## Al$_2$PSb (P$\bar{4}$m2)
LDA results
cell volume (4 atoms): 96.59 Å³
volume per atom: 24.15 Å³

## ZnCdHgO$_3$ (C2/m)
HSE06 results
volume of the conventional unit cell (24 atoms): 321.4 Å³

## CsAg$_5$Te$_3$ (P4$_2$/mnm)
optB86b-vdW results
unit cell volume (Z = 4): 972.0 Å³

## Ti$_4$Al$_2$Po (P4/nmm)
r2SCAN results
cell volume V: 257.2 Å³
number of atoms in the cell: 14

## SnGeO4 (I-4m2)
OFR2 results
unit cell volume: 145.6 Å³
number of formula units Z: 2

## TlCdMoF7 (Cmcm)
r2SCAN+U results
conventional cell volume: 623.2 Å³
number of formula units Z: 4
volume per atom: 15.58 Å³

## PtAl4Ge (P4/mmm)
PET-MAD-S 1.6 (machine-learned potential) results
unit cell volume: 105.8 Å³
number of atoms in the cell: 6
volume per atom: 17.63 Å³

## VCr2Cu (Cmme)
r2SCAN results
volume of the unit cell: 1014 Å³
number of atoms in the cell: 80

## YNbB4 (Cmmm)
PBE results
volume of the conventional unit cell: 264.5 Å³
number of atoms in the cell: 24

## CdZn4Te5 (I-4m2)
PBEsol results
cell volume V: 582.6 Å³
number of formula units Z: 2
volume per atom: 29.13 Å³

## ZrTiAg$_2$Cu$_2$In$_2$ (P$\bar{4}$m2)
LDA results
unit-cell volume (8 atoms): 130.7 Å³

## TiTaSi$_4$ (F222)
PET-OMat-S (machine-learned potential) results
unit cell volume: 346.8 Å³
number of formula units Z: 4

## CaSn4Se3S2 (Cm)
PET-OMat-S (machine-learned potential) results
unit cell volume: 534.9 Å³
number of formula units Z: 2

## Sr$_8$O$_7$(O$_2$) (Immm)
r2SCAN results
unit cell volume (Z = 2): 577.0 Å³

## Ag$_2$In$_4$BiSbS$_4$ (C222)
BEEF-vdW results
cell volume (Z = 2): 723.8 Å³

## FeCoPd$_5$ (R3m)
PET-OMat-S (machine-learned potential) results
unit cell volume (hexagonal axes, 21 atoms): 301.9 Å³

## LuB2C2 (Pbam)
r2SCAN results
cell volume V (20 atoms): 198.6 Å³

## BaCo$_2$Ge$_2$ (I4/mmm)
r2SCAN results
cell volume V: 201.8 Å³
number of formula units Z: 2

## LiZrIn$_6$ (P4/mmm)
r2SCAN results
unit-cell volume (Z = 1): 178.9 Å³
volume per atom: 22.37 Å³

## In$_2$Ga$_2$As$_2$BiSb (Pm)
LDA results
volume of the unit cell (Z = 1): 227.1 Å³

## ZrTi$_2$CuO (I4/mcm)
r2SCAN results
unit cell volume: 284.0 Å³
number of formula units Z: 4
volume per atom: 14.20 Å³

## Sn2P2S6 (C2/m)
r2SCAN+rVV10 results
cell volume: 509.4 Å³
number of formula units Z: 2
volume per atom: 25.47 Å³

## Ge$_2$NF (Pmn2$_1$)
LDA results
cell volume: 108.9 Å³
number of formula units Z: 2

## LaYSe3 (Pnma)
r2SCAN+rVV10 results
volume of the unit cell (Z = 8): 1109 Å³